First-principles data

At the r2SCAN+rVV10 with HSE06 band edges level, O vacancy in Na2CaP2S6·8H2O (C2/c) (site 8f at 0.18 0.17 0.82) (remark: further charges may be stable) shows a transition level above valence band (+2/0) of 0.82 eV and a transition level below conduction band (+2/0) of 3.65 eV.
According to HSE06, Li vacancy in Li3SmSb2 (P-3m1) (site 1a at 0 0 0) (remark: 4f levels left out) has a transition level above valence band (0/-1) of 0.00 eV and a transition level below conduction band (0/-1) of 0.07 eV.
According to DD-RSH-CAM, Al on As's site in As2SO6 (P21212) (remark: further charges may be stable) has a transition level above valence band (0/-1) of 4.95 eV, a transition level below conduction band (0/-1) of 2.50 eV, a transition level above valence band (-1/-2) of 5.66 eV and a transition level below conduction band (-1/-2) of 1.80 eV.
According to r2SCAN+rVV10 with HSE06 band edges, In on Cd's site in CdZnSe2 (Pmn21) has a transition level above valence band (+1/0) of 1.83 eV and a transition level below conduction band (+1/0) of 0.02 eV.
At the r2SCAN with HSE06 band edges level, the point defect Co_Zr in Y4Zr3O12 (P-1) (site 1a at 0 0 0) shows a transition level above valence band (-1/-2) of 3.14 eV, a transition level below conduction band (-1/-2) of 2.69 eV, a transition level above valence band (-2/-3) of 5.52 eV and a transition level below conduction band (-2/-3) of 0.30 eV.
According to HSE06, the point defect Ti_Sr in SrTiSiO5 (C2/c) (remark: further charges may be stable) has a transition level above valence band (+2/+1) of 2.53 eV and a transition level below conduction band (+2/+1) of 1.99 eV.
According to HSE06, the point defect Li_Sr in Sr2YAg5S6 (C2/m) has a transition level above valence band (0/-1) of 0.06 eV and a transition level below conduction band (0/-1) of 2.23 eV.
At the r2SCAN+rVV10 with HSE06 band edges level, the point defect H_i in Ca4As3 (Pbam) shows a transition level above valence band (+1/-1) of 0.74 eV and a transition level below conduction band (+1/-1) of 0.38 eV.
At the HSE06 level, the point defect H_i in Bi2O2(SeO4) (Ccce) shows a transition level above valence band (+1/-1) of 2.40 eV and a transition level below conduction band (+1/-1) of 1.13 eV.
At the r2SCAN with HSE06 band edges level, the point defect V_Ba in Ba5SrO6 (C2/m) (site 4g at 0 0.34 0) (remark: further charges may be stable) shows a transition level above valence band (-1/-2) of 0.70 eV and a transition level below conduction band (-1/-2) of 2.78 eV.
At the r2SCAN+rVV10 with HSE06 band edges level, Fe on Mg's site in Sr2MgBiSb (Cmc21) shows a transition level above valence band (+1/0) of 0.25 eV, a transition level below conduction band (+1/0) of 0.93 eV, a transition level above valence band (0/-1) of 0.93 eV and a transition level below conduction band (0/-1) of 0.25 eV.
At the HSE06 level, the point defect W_Lu in Lu2WO6 (P212121) (site 4a at 0.01 0.1 0.47) shows a transition level above valence band (+3/+2) of 3.13 eV, a transition level below conduction band (+3/+2) of 1.84 eV, a transition level above valence band (+2/+1) of 3.55 eV, a transition level below conduction band (+2/+1) of 1.42 eV, a transition level above valence band (+1/0) of 3.78 eV and a transition level below conduction band (+1/0) of 1.18 eV.
According to DD-RSH-CAM, the point defect H_i in Sr2MgAs2 (Cmc21) has a transition level above valence band (+1/-1) of 1.03 eV and a transition level below conduction band (+1/-1) of 1.01 eV.
At the HSE06 level, the point defect O_i in non-crystalline Zr0.3333O0.6667 (mean over sites) (remark: this method failed its lab check; a learned potential made the glass) shows a transition level above valence band (0/-2) of 1.92 eV and a transition level below conduction band (0/-2) of 3.29 eV.
According to r2SCAN with HSE06 band edges, the point defect V_Cu in chalcopyrite copper gallium selenide (I-42d) has a transition level above valence band (0/-1) of 0.05 eV and a transition level below conduction band (0/-1) of 1.30 eV.
At the r2SCAN+rVV10 with HSE06 band edges level, the point defect N_Se in InSe3 (P1) (site 1a at 0.98 0.73 0.35) shows a transition level above valence band (+1/0) of 0.40 eV, a transition level below conduction band (+1/0) of 1.00 eV, a transition level above valence band (0/-1) of 0.68 eV and a transition level below conduction band (0/-1) of 0.72 eV.